Simulation summary

formula  symmetry  method  result
tetragonal Pt₃Ni₂Au  #123  EAM (force field)  conventional cell volume (Z = 1) 82.60 Å³
hexagonal Nb₄Li₃  #191  hybrid DFT (HSE06)  conventional cell volume 116.7 Å³; number of atoms in the cell 7; volume per atom 16.67 Å³
orthorhombic La₂PtSi₃  #44  hybrid DFT (HSE06)  conventional cell volume 259.1 Å³; number of atoms in the cell 12
LiNbO2  P63/mmc  DFT (r2SCAN)  conventional cell volume 76.16 Å³; number of atoms in the cell 8
thortveitite-type Cu₂As₂O₇  -  r²SCAN+U  conventional cell volume 269.7 Å³; number of formula units Z 2
In3Al5Sb8  Cm  PET-OMat-S (machine-learned potential)  conventional cell volume 1037 Å³; number of formula units Z 2
orthorhombic HfTi₃N₂  #74  SevenNet-l3i5 (machine-learned potential)  conventional cell volume 317.2 Å³; number of formula units Z 4
monoclinic MgCdVO₄  #8  DFT (r2SCAN)  conventional cell volume 171.7 Å³; number of formula units Z 2
K2HfCl6  P4/mnc  DFT (PBE)  conventional cell volume (Z = 2) 549.4 Å³
tetragonal CsBaP  #129  DFT (PBEsol)  conventional cell volume (6 atoms) 243.7 Å³
rhombohedral CuCrS₂  #166  DFT (PBEsol)  conventional cell volume (hexagonal axes) 211.1 Å³; number of atoms in the cell 12
tetragonal TaAgZn₂  #99  DFT (PBEsol)  conventional cell volume (Z = 1) 61.11 Å³; volume per atom 15.28 Å³